{"formula": "orthorhombic Sr4GaMoO8", "sg": "Cmmm", "xc": "r2SCAN+U", "electron density-of-states effective mass [m0]": 3.2, "Nc at 300 K [cm^-3]": 1.4e+20, "energy offset of the next same-spin conduction band [eV]": 0.08, "hole effective mass mh* [m0]": 33, "mdh* [m0]": 15, "hole effective density of states (Nv) at 300 K [cm^-3]": 1.4e+21}
{"formula": "trigonal CsNiCuH6", "sg": "P312", "xc": "r2SCAN meta-GGA", "electron density-of-states effective mass [m0]": 1.0, "Nc at 300 K [cm^-3]": 2.5e+19, "spacing of the two lowest CBs [eV]": 2.62, "hole effective mass mh* [m0]": 0.83, "mdh* [m0]": 1.9, "hole effective density of states (Nv) at 300 K [cm^-3]": 6.4e+19}
{"formula": "triclinic Pr2MoB2O9", "sg": "P-1", "xc": "r2SCAN meta-GGA", "electron density-of-states effective mass [m0]": 15, "Nc at 300 K [cm^-3]": 1.5e+21, "spacing of the two lowest CBs [eV]": 0.03, "hole effective mass mh* [m0]": 7.1, "mdh* [m0]": 8.0, "hole effective density of states (Nv) at 300 K [cm^-3]": 5.7e+20}
{"formula": "monoclinic La3NSe3", "sg": "C2/m", "xc": "r2SCAN+rVV10", "electron density-of-states effective mass [m0]": 1.8, "Nc at 300 K [cm^-3]": 6.1e+19, "spacing of the two lowest CBs [eV]": 0.09, "hole effective mass mh* [m0]": 3.7, "mdh* [m0]": 3.6, "hole effective density of states (Nv) at 300 K [cm^-3]": 1.7e+20}
{"formula": "rhombohedral SrZnPBr", "sg": "R-3m", "xc": "r2SCAN+rVV10", "electron density-of-states effective mass [m0]": 0.54, "Nc at 300 K [cm^-3]": 9.9e+18, "spacing of the two lowest CBs [eV]": 1.17, "hole effective mass mh* [m0]": 0.90, "mdh* [m0]": 2.2, "hole effective density of states (Nv) at 300 K [cm^-3]": 8.4e+19}
{"formula": "trigonal KAsSeO6", "sg": "P312", "xc": "r2SCAN meta-GGA", "electron density-of-states effective mass [m0]": 0.70, "Nc at 300 K [cm^-3]": 1.5e+19, "spacing of the two lowest CBs [eV]": 2.07, "hole effective mass mh* [m0]": 11, "mdh* [m0]": 28, "hole effective density of states (Nv) at 300 K [cm^-3]": 3.8e+21}
{"formula": "C24H20Br2O6", "sg": "P-1", "xc": "r2SCAN+rVV10", "electron density-of-states effective mass [m0]": 6.0, "Nc at 300 K [cm^-3]": 3.7e+20, "spacing of the two lowest CBs [eV]": 0.00, "hole effective mass mh* [m0]": 9.5, "mdh* [m0]": 8.8, "hole effective density of states (Nv) at 300 K [cm^-3]": 6.5e+20}
{"formula": "CaCu2O4", "sg": "Pmna", "xc": "r2SCAN meta-GGA", "electron density-of-states effective mass [m0]": 4.6, "Nc at 300 K [cm^-3]": 2.5e+20, "spacing of the two lowest CBs [eV]": 0.00, "hole effective mass mh* [m0]": 3.6, "mdh* [m0]": 7.4, "hole effective density of states (Nv) at 300 K [cm^-3]": 5.1e+20}